Calculated properties

According to r2SCAN meta-GGA, Yb2PdGe6 in Cmce, #64 has an absorptive part of the interband relative permittivity at 0.5 eV of 52, an absorptive part of the interband relative permittivity at 0.75 eV of 37, an absorptive part of the interband relative permittivity at 1 eV of 27, an absorptive part of the interband relative permittivity at 1.25 eV of 23, an absorptive part of the interband relative permittivity at 1.5 eV of 21 and an absorptive part of the interband relative permittivity at 2 eV of 22.
According to r2SCAN+SOC, Ta3Mo5 in P4/mmm, #123 has an E_f of -0.20 eV/atom.
According to r2SCAN+U, MnPaGe2O8 in I-4m2, #119 has a real part of the dielectric constant at a wavelength of 633 nm of 3.1 and an imaginary dielectric function ε_2(633 nm) of 0.91.
According to HSE06 hybrid DFT, scheelite-type barium tungsten oxide has a computed electronic band gap of 6.42 eV.
At the HSE06 hybrid DFT level, MgZn2F6 in P42/mnm, #136 shows a computed direct gap E_g^dir of 7.36 eV and a computed electronic band gap E_g with SOC included of 6.96 eV.
According to PET-MAD-S 1.6 (machine-learned potential), Zr2ZnAl in I4/mmm (remark: without LO-TO splitting) has a top zone-centre optical mode of 326 1/cm.
At the PBEsol+DMFT level, V3N2 in R-3c, #167 shows a maximum dynamically screened moment of a d shell in the paramagnetic state of 0.175 μB and a maximum instantaneous local moment of a d shell of 1.778 μB.
At the r2SCAN with HSE06 band edges level, interstitial H in FeAsS in P21/c shows a transition level ε(+/0) measured from the VBM of 1.10 eV and a transition level ε(+/0) measured down from the CBM of 0.18 eV.
According to r2SCAN+rVV10, C13H17NO3 in Cc, #9 has a cell volume per atom of 8.8 Å³/atom.
According to r2SCAN meta-GGA, Zr5AlPb3 in P63/mcm, #193 has a bulk modulus B_0 of 106 GPa.
At the r2SCAN+U shifted to the HSE06 gap level, NiIrF6 in R-3, #148 shows a refractive index perpendicular to the c axis at 589 nm of 1.87 and a n (E ∥ c, λ = 589 nm) of 2.03.
According to HSE06, on the structure from r2SCAN+rVV10, SiS in Cmc21 has an electronic contribution to the relative permittivity at the HSE06 level of 5.99.
According to r2SCAN meta-GGA, Fe4Ni5Sn9 in Cmmm, #65 has a mass per unit volume of 8.29 g cm⁻³, a formation energy with respect to competing phases of 86 meV atom⁻¹, a cohesive energy (E_coh) of 3.96 eV/atom and a N(E_F) of 0.39 per eV per atom.
At the r2SCAN meta-GGA level, Rb2SeCl6 in Fm-3m, #225 shows a static relative permittivity of 7.5.
At the r2SCAN+D3(BJ) level, CaRu2O6 in P-31m, #162 shows an E_f of -1.57 eV/atom.
At the r2SCAN+rVV10 with HSE06 band edges level, orthorhombic Fe3Al2Si4(001) on top of tetragonal LuVO4(100) (remark: this method failed a lab check: a barrier's change between two metals on one substrate) shows an n-type Schottky barrier of 0.45 eV and a p-type Schottky barrier of 3.97 eV.